Calculated properties

compound & space group & system & functional & remark & result \\
\hline
O8 Ti1 Zr3 & Fmm2 & Bi$_{Zr}$ (4-fold site), 1 in 6 & LAK & - & M$_{tot}$ per cell 1 μB; largest on-site spin moment 0.144 μB \\
Ge1 Si2 & P6$_{3}$/mmc & V$_{Si}^{0}$ (next to 4 Si), 36-atom cell & optB86b-vdW & - & M$_{tot}$ per cell 0.021 μB; largest on-site spin moment 0.002 μB \\
rhombohedral graphite (C) & R-3m & Li$_{C}$, 1 in 64 & PBEsol+SOC & doubtful: the moment doesn't fit the electron count, so bands are partly filled on this k-mesh & M$_{tot}$ per cell 2.397 μB; largest on-site spin moment 0.347 μB; largest orbital moment magnitude on any atom 0.000 μB \\
Ba2 O5 W1 & Pnma & vanadium at the W position, 1 in 4 & DFT-PBEsol & - & M$_{tot}$ per cell 1 μB; largest on-site spin moment 0.244 μB \\
C4 Co1 Li1 O4 & P-43m & B$_{C}$, 25% B & AM05 & - & M$_{tot}$ per cell 0.969 μB; largest on-site spin moment 0.479 μB \\
Cu2 Mn1 O6 Te1 & R3 & Mn$_{Te}^{0}$, 40-atom cell & DFT (LDA) & doubtful & M$_{tot}$ per cell 7.005 μB; largest on-site spin moment 2.519 μB \\
CdCN2 & R-3m & Pt substituting for Cd, 1 in 16 & DFT (r2SCAN) & - & M$_{tot}$ per cell 2 μB; largest on-site spin moment 1.184 μB \\
O2 Si1 & I-42d & Li$_{Si}$, 25% Li & DFT (r2SCAN) & - & M$_{tot}$ per cell 3 μB; largest on-site spin moment 0.617 μB \\
SrB2MnO6 & R-3 & N substituting for O, 1 in 24 & WC & doubtful & M$_{tot}$ per cell 11 μB; largest on-site spin moment 2.744 μB \\
Cu1 Mn1 Se2 Tl1 & I-4m2 & Bi$_{Mn}$, 1 in 5 & DFT (r2SCAN) & not the ground state & M$_{tot}$ per cell 19 μB; largest on-site spin moment 4.299 μB \\
Al1 Li1 O6 Si2 & C222 & Ge$_{Al}$, 1 in 4 & DFT (r2SCAN) & - & M$_{tot}$ per cell 1 μB; largest on-site spin moment 0.287 μB \\
tetragonal Ba$_{2}$CoSi$_{2}$O$_{7}$ & - & Sr$_{Ba}$, 25% Sr & WC & - & M$_{tot}$ per cell 6 μB; largest on-site spin moment 2.395 μB \\
Fe1 Sb5 Zr10 & C2 & V$_{Sb}^{0}$ (next to 2 Fe and 8 Zr), 32-atom cell & DFT-PBEsol & doubtful & M$_{tot}$ per cell 0.000 μB \\
Ca1 S8 Sr1 Y4 & R3m & Sr$_{Y}^{0}$ (6-fold site), 28-atom cell & DFT (r2SCAN) & - & M$_{tot}$ per cell 1 μB; largest on-site spin moment 0.155 μB \\
LiNbO3-type MgTiO$_{3}$ & R3c & Mn$_{Ti}$, 25% Mn & TASK & - & M$_{tot}$ per cell 3 μB; largest on-site spin moment 3.025 μB \\
Cs5CuBi2 & R-3m & neutral Bi-on-Cu antisite, 32-atom cell & optB88-vdW & doubtful: the moment doesn't fit the electron count, so bands are partly filled on this k-mesh & M$_{tot}$ per cell 0.923 μB; largest on-site spin moment 0.264 μB \\
triclinic CuWO$_{4}$ & - & Rh$_{Cu}$, 1 in 4 & DFT (r2SCAN) & not the ground state & M$_{tot}$ per cell 2 μB; largest on-site spin moment 0.552 μB \\
Mg2 S1 Se2 Zn1 & Cmc2$_{1}$ & Cu$_{Zn}$, 1 in 8 & DFT-PBEsol & - & M$_{tot}$ per cell 1 μB; largest on-site spin moment 0.317 μB \\
CsAuZnSe2 & C2/m & neutral Zn vacancy, 30-atom cell & DFT-PBEsol & doubtful: the moment doesn't fit the electron count, so bands are partly filled on this k-mesh & M$_{tot}$ per cell 1.333 μB; largest on-site spin moment 0.158 μB \\
Al2 Mg1 O4 & I4$_{1}$/amd & H$_{O}$, 1 in 16 & DFT-PBEsol & doubtful: this method may have relaxed the cell to another structure than the given one & M$_{tot}$ per cell 0.473 μB; largest on-site spin moment 0.024 μB \\
akimotoite (MgSiO$_{3}$) & - & Br$_{O}$, 16.7% Br & WC & - & M$_{tot}$ per cell 1 μB; largest on-site spin moment 0.569 μB \\
Br6 Ge1 Rb1 Sc1 & P312 & Ti$_{Sc}$, 1 in 6 & DFT-PBEsol & - & M$_{tot}$ per cell 1 μB; largest on-site spin moment 0.863 μB \\
Ce1 S2 & P4/nmm & P$_{S}$ (8-fold site), 1 in 16 & DFT-PBEsol & doubtful: the cells may be in different spin or electronic states, so their differences needn't come from the stated change & M$_{tot}$ per cell 3.011 μB \\
As1 Ga4 In2 Sb5 & P3m1 & Sn$_{Sb}$ (site 3 of 5), 1 in 15 & hybrid DFT (HSE06) & doubtful: a missing or small moment may come from starting with too little spin, or none & M$_{tot}$ per cell 0.000 μB; largest on-site spin moment 0.000 μB \\